Computed values

formula	functional	result
orthorhombic perovskite yttrium orthoscandate	diffusion Monte Carlo on cohesion (with LDA's fixed nodes)	E_coh (DMC) 7.12 eV atom⁻¹
cubic AgCl6Rb2Sb	r²SCAN	calculated density 3.39 g/cm³; ΔE vs. competing phases 11 meV per atom; energy of cohesion 2.94 eV atom⁻¹